CuLi2As (P6_3/mmc)
functional: r²SCAN
electrons per atom (filled shells, Cu 3d): 9.8
band centre from the Fermi level (filled shells, Cu 3d): -3.26 eV
electrons per atom (filled shells, As 4s): 1.6
band centre from the Fermi level (filled shells, As 4s): -11.75 eV
electrons per atom (filled shells, As 4p): 4.7
band centre from the Fermi level (filled shells, As 4p): -3.56 eV